Computed values

PET-OMat-S (machine-learned potential) gives the vanadium titanium hafnium nitride V2Ti3Hf2N7 [No. 160] a cell volume (hexagonal axes, Z = 3) of 419.3 Å³. r2SCAN+rVV10 predicts that CdIn2GeN4 [No. 121] has a volume of the unit cell of 227.0 Å³ and a number of atoms in the cell of 16. DFT (r2SCAN) gives V4Si2CN [No. 164] a unit cell volume (Z = 1) of 88.88 Å³ and a volume per atom of 11.11 Å³. r2SCAN+rVV10 predicts that the magnesium zinc telluride MgZn2Te3 [No. 44] has a cell volume (Z = 2) of 357.8 Å³.